First-principles data

Within r2SCAN with HSE06 band edges, a Pt3Sb gate on ZrO2 (remark: a learned potential made the glass; doubtful) is found to have a barrier height Φ_Bp of 3.152 eV. Within rev-vdW-DF2, VPtS4 in Cm (spins up-up-down) is found to have an average nearest-neighbour interatomic distance of 2.332 angstrom. Within r2SCAN+rVV10, Ta3TeBr4Cl3 in P3m1 is found to have an effective mass of holes in the a–b plane of 9.6 mₑ and a hole effective mass along the c axis of 7.9 mₑ. Te replacing As or P at the interface of In0.5Ga0.5P grown on GaAs(001) (at a coverage of 0.78 × 10¹⁴ atoms cm⁻²) was studied in DFT-r2SCAN, where its segregation energy from bulk GaAs equals -0.03 eV and its segregation energy from bulk In0.5Ga0.5P equals -0.01 eV. RhPt2Sn4 in R-3m was studied in DFT-r2SCAN, where its K_0 equals 126 GPa. The (110) surface of wurtzite-stannite Cu2MgSiS4 (top layer MgS, then CuS, from the bulk band edges) was studied in DFT-HSE06, where its conduction band minimum below the vacuum level equals 2.68 eV. BiCu6O8 in R-3 was studied in DFT-r2SCAN, where its density ρ equals 7.12 g/cm3, its formation energy ΔE_cp relative to the most competing phases equals 150 meV atom⁻¹, its cohesive energy per atom equals 3.92 eV atom⁻¹ and its N(E_F) equals 0.24 per eV per atom. Within r2SCAN+U, Hf2TiO5 in Pca21 is found to have a volume per atom of 11.7 A^3/atom. GeS2 in P41212 was studied in evGW@r2SCAN, where its calculated E_g (direct) equals 4.261 eV. Mg3Cd2Zn3O8 in Cm was studied in SevenNet-0 (machine-learned potential), where its K_0 equals 111 GPa. Within r2SCAN+SOC, PdF4 in Fdd2 (remark: The undoped crystal's own electrons and holes change the coefficient by 10 μV/K or more up to 10¹⁹ per cm³ at 900 K, and the second set's often at heavier doping and lower temperature too. Those values hang on the gap, and on giving electrons and holes the same relaxation time. r2SCAN usually makes a gap too narrow. HSE06 gives these bands a gap of 2.97 eV; The holes are so heavy that they may hop rather than move in bands, which the calculation assumes) is found to have a Seebeck tensor component S_aa at 600 K without doping of -406 μV/K, a Seebeck tensor component S_aa at 900 K without doping of -288 μV/K, a Seebeck coefficient S_b of the undoped material at 600 K of -109 μV/K, a Seebeck coefficient S_b of the undoped material at 900 K of -87 μV/K, a Seebeck coefficient S_c of the undoped material at 600 K of -238 μV/K and a Seebeck coefficient S_c of the undoped material at 900 K of -160 μV/K. K2CaPbI6 in Fm-3m was studied in DFT-PBEsol, where its m_e* equals 0.32 mₑ. Within DFT-r2SCAN, Li4Ag4Au in I4/mmm is found to have a silver 4d occupation number per atom of 9.9, an E_F-referenced center of mass of the occupied Ag 4d partial DOS of -4.93 eV, a gold 5d occupation number per atom of 9.8 and an E_F-referenced center of mass of the occupied Au 5d partial DOS of -4.57 eV. Within G0W0@r2SCAN (with r2SCAN's spin-orbit coupling added), CuPt-ordered Ga0.5Al0.5As in R3m is found to have a calculated minimum direct band gap (G0W0+SOC) of 1.88 eV and a calculated energy difference between the lowest direct and fundamental quasiparticle gaps (G₀W₀ including spin–orbit coupling) of 0.00 eV. Within DFT-r2SCAN, Cd5(BO3)3F in Cm (remark: signs depend on the cell's orientation) is found to have an ionic Pockels tensor component r13^ion of 1.99 pm/V, an ionic Pockels tensor component r11^ion of 1.34 pm/V, an ionic Pockels tensor component r33^ion of 1.50 pm/V, an ionic Pockels tensor component r42^ion of -0.61 pm/V, an ionic Pockels tensor component r31^ion of 0.66 pm/V and an ionic Pockels tensor component r21^ion of -0.13 pm/V. Within GAM, Ge2TiTe4 in C2/m (remark: doubtful: the average over energy may be far from the value at the Fermi level itself, and can even change the other way) is found to have an average DOS within approximately ±0.2 eV of the Fermi level of 0.367 states/eV per atom.